DFT results

## Y2Si2S7 (space group No. 12)
r²SCAN results
cell volume (22 atoms): 537.5 Å³

## Sc2HfO (space group No. 194)
vdW-DF3-opt1 results
cell volume (Z = 2): 132.6 Å³